Calculated properties

DFT (r2SCAN) run on Mn₄CaP₁₂ [#204] finished: R at λ = 450 nm = 47 %, R at λ = 550 nm = 45 %, R at λ = 633 nm = 43 %, R at λ = 650 nm = 43 %
DFT (r2SCAN) run on Bi₂MgSc₆ [#189] finished: R at λ = 450 nm = 43 %, R at λ = 550 nm = 38 %, R at λ = 633 nm = 44 %, R at λ = 650 nm = 46 %
DFT (r2SCAN) run on Ga₄Pd₇Ca₃ [#12] finished: R at λ = 450 nm = 53 %, R at λ = 550 nm = 56 %, R at λ = 633 nm = 59 %, R at λ = 650 nm = 60 %
DFT (r2SCAN) run on Ta₃PbS₆ [#193] finished: R at λ = 450 nm = 32 %, R at λ = 550 nm = 30 %, R at λ = 633 nm = 35 %, R at λ = 650 nm = 36 %